Br4 In1 K3 in I4/mmm, #139 was studied in r2SCAN+SOC, where its cell volume equals 578.5 Å³ and its number of formula units Z equals 2.
Within PBE+D3(BJ), NbSnS3Se in P3m1 is found to have a cell volume of 124.8 Å³, a number of formula units Z of 1 and a volume per atom of 20.79 Å³.